Simulation summary

MoSSe/HfSe2 vdW heterojunction; HSE06 with r2SCAN's spin-orbit shift; calculated lower sheet's gap: 1.13 eV; calculated upper sheet's gap: 1.94 eV
zirconium-silicon-oxygen glass (16.7 at.% Zr, 16.7 at.% Si and 66.7 at.% O), oxygen-site carbon (C_O); HSE06 (remark: this method missed its lab check; a learned potential made the glass); standard deviation over sites of the vertical level above valence band (charge +2 to +1): 0.22 eV; standard deviation over sites of the vertical level above valence band (charge +1 to +2): 0.53 eV; standard deviation over sites of the vertical level above valence band (charge +1 to 0): 0.41 eV; standard deviation over sites of the vertical level above valence band (charge 0 to +1): 1.01 eV; standard deviation over sites of the vertical level above valence band (charge -1 to 0): 0.41 eV; standard deviation over sites of the vertical level above valence band (charge -1 to -2): 0.56 eV
C4H10I3NZr in P-1; r2SCAN+rVV10; elastic constant (C11): 21.0 GPa; elastic constant (C12): 3.1 GPa; elastic constant (C13): 7.3 GPa; elastic constant (C22): 11.5 GPa; elastic constant (C23): 3.2 GPa; elastic constant (C33): 23.5 GPa
HfCe2Ca3N6 in C2/m, No. 12; r²SCAN; formation energy: -1.60 eV per atom
Ni2Pd6Te in C2/m, double counting: fixed, bands: pbesol, kelvin: 600; PBEsol+DMFT at 600 K with a fixed double counting, paramagnetic; paramagnet's gap by DMFT: 0.0 eV; mass enhancement by DMFT: 2.08; electronic heat capacity coefficient γ by DMFT, per formula unit: 66.0 mJ/(mol K²); paramagnet's largest lasting local moment along one axis by DMFT: 0.77 μB; largest instantaneous local moment along one axis by DMFT: 1.07 μB
cubic NbBaO3; r²SCAN; lattice constant a: 4.099 Å; density: 6.707 g/cm³; mean distance to the nearest neighbour: 2.219 Å; mean distance from Nb to its 6 nearest neighbours: 2.050 Å [experiment: a = 4.085 Å (perovskite, first of two samples, powder diffraction)]
ordered Ga0.875Al0.125P in F-43m, No. 216, electron carriers; r2SCAN with spin–orbit coupling; Seebeck coefficient at 600 K (doping 1e+18 per cm³): -614 μV/K; Seebeck coefficient at 600 K (doping 1e+19 per cm³): -417 μV/K; Seebeck coefficient at 600 K (doping 1e+20 per cm³): -226 μV/K; Seebeck coefficient at 600 K (doping 1e+21 per cm³): -96 μV/K
monolayer PbI2 on Tl(0001); r2SCAN+rVV10; unrelaxed work of separation: 0.269 J/m²; spacing: 3.43 Å; work function of the contact: 3.58 eV; change of vacuum level on adding the sheet: 0.113 eV
LaSbF8 in P21/m, No. 11; r²SCAN; vibrational free energy (50 K): 52 meV/atom; vibrational free energy (100 K): 48 meV/atom; vibrational free energy (200 K): 34 meV/atom; vibrational free energy (298 K): 10 meV/atom; vibrational free energy (600 K): -100 meV/atom; vibrational free energy (1000 K): -303 meV/atom
SnYBa2O6 in Fm-3m, No. 225; r²SCAN; states at Fermi level with spin-orbit coupling: 0.52 per eV per atom
Na3PoF in Pm-3m, No. 221; PET-MAD-S 1.6 (machine-learned potential); volume: 21.2 Å³ per atom
Au2AgBa6N in R3, No. 146; r²SCAN; states at the Fermi level per eV per atom of its element (Ba 5d): 0.79; states at the Fermi level per eV per atom of its element (Ag 4d): 0.014; states at the Fermi level per eV per atom of its element (Au 5d): 0.029; states at the Fermi level per eV per atom of its element (N 2p): 0.21
VTl2LiBr6 in P-1, No. 2; r2SCAN+U+rVV10 shifted to the HSE06 gap; calculated onset above band gap: 0.20 eV; onset of direct absorption at 10 per μm: 4.42 eV; direct absorption at 589 nm: 0.00 per μm; efficiency of an ideal solar cell 0.5 μm thick by direct absorption: 5.3 %
In2Ba2As2P in C2/m, No. 12; r2SCAN+rVV10; band centre from the Fermi level (filled shells, As 4s): -9.95 eV; electrons per atom (filled shells, As 4p): 4.2; band centre from the Fermi level (filled shells, As 4p): -1.70 eV; electrons per atom (filled shells, P 3p): 4.4; band centre from the Fermi level (filled shells, P 3p): -1.58 eV
CuRuW2 in P4/mmm, No. 123; r²SCAN; elastic constant C13: 220.0 GPa; elastic constant C33: 399.5 GPa; elastic constant C44: 151.6 GPa; Poisson's ratio (Hill average): 0.330
SnGa2Ni9 in P4/mmm, No. 123; r²SCAN; states at the Fermi level per eV per atom of its element (Ni 3d): 0.66; states at the Fermi level per eV per atom of its element (Ga 4s): 0.094; states at the Fermi level per eV per atom of its element (Ga 4p): 0.14; states at the Fermi level per eV per atom of its element (Sn 5s): 0.10; states at the Fermi level per eV per atom of its element (Sn 5p): 0.16
TaAg3F8 in C2/c, No. 15; r²SCAN; elastic constant (C44): 8.3 GPa; elastic constant (C55): 17.2 GPa; elastic constant (C66): 3.7 GPa; elastic constant (C15): 7.1 GPa; elastic constant (C25): 10.6 GPa; elastic constant (C35): 11.2 GPa
ZnNiY2 in P21/m, No. 11; r²SCAN; formation energy: -0.35 eV per atom
S0.58Si0.26Ag0.16 glass; r2SCAN+rVV10 (remark: a learned potential made the glass; this method failed its lab check; its conductivities tend to be low); Allen-Feldman thermal conductivity at 300 K: 0.281 W/(m K); thermal diffusivity at 300 K: 0.179 mm²/s
NiCoY3 in C2/m, No. 12; r²SCAN; nearest neighbours (Co–Ni): 2.58 Å; nearest neighbours (Ni–Ni): 2.58 Å; nearest neighbours (Y–Co): 2.80 Å; nearest neighbours (Y–Ni): 2.80 Å
CuLaOS in P4/nmm, No. 129, missing oxygen atom (V_O); r2SCAN with HSE06 band edges (remark: further charges may be stable); emission width at 300 K (electron capture at charge +2): 0.45 eV
In2ZnRh4Y in P4/mmm, No. 123; r²SCAN; plasma frequency: 3.51 eV; rms Fermi velocity: 6.88 ×10⁵ m/s; resistivity times mean free path: 28.7 ×10⁻¹⁶ Ω m²; lowest plasma frequency: 3.46 eV; highest plasma frequency: 3.54 eV; resistivity times mean free path along best axis: 28.7 ×10⁻¹⁶ Ω m²
AlNaGe2O6 in C2/c, No. 15; r²SCAN; field gradient Vzz (Na): -1.46 ×10²¹ V/m²; field gradient's asymmetry (Na): 0.90; quadrupole coupling size (Na): 3.67 MHz; highest NQR line (Na): 2.07 MHz; field gradient Vzz (Al): -1.60 ×10²¹ V/m²; field gradient's asymmetry (Al): 0.39
Zn11Pt2 in I-43m, No. 217; r²SCAN; mean Bader basin volume (Pt): 20.1 Å³; mean Bader basin volume (Zn): 13.1 Å³
C16H10AgClN2O4 in Pc; r2SCAN+rVV10; elastic constant (C46): -3.2 GPa
ZrYSb in I4/mmm, No. 139, (1 0 1) surface, Sb termination above Zr and, on the other side, Y termination above Zr; r2SCAN+rVV10; mean surface energy: 1.56 J/m²; mean tensile surface stress averaged over directions: 1.5 N/m
SrAlTaO5 in C2/c; HSE06; volume: 13.3 Å³ per atom
GaMnSi in I4/mmm, No. 139; r²SCAN; mean Bader charge (Mn): -0.22 e; mean Bader charge (Ga): 0.06 e; mean Bader charge (Si): 0.16 e
Rh2HfAl in I4/mmm; r²SCAN; field gradient Vzz (Al): -0.07 ×10²¹ V/m²; field gradient's asymmetry (Al): 0.00; quadrupole coupling size (Al): 0.248 MHz; highest NQR line (Al): 0.074 MHz
orthorhombic LaScO3 (100) on top of tetragonal BaTiO3 (110); r2SCAN+rVV10; work of separation: 2.82 J/m²; shortest distance across: 1.96 Å; interface dipole: -0.14 eV
AlV6As in Pm-3, No. 200; r²SCAN; electrons per atom (filled shells, As 4p): 3.8; band centre from the Fermi level (filled shells, As 4p): -4.72 eV
HfMnSr2O6 in I4/m, No. 87; r2SCAN+U shifted to the HSE06 gap; onset of direct absorption at 1 per μm: 3.81 eV; calculated onset above band gap: 0.35 eV; onset of direct absorption at 10 per μm: 3.95 eV; direct absorption at 589 nm: 0.00 per μm; efficiency of an ideal solar cell 0.5 μm thick by direct absorption: 0.3 %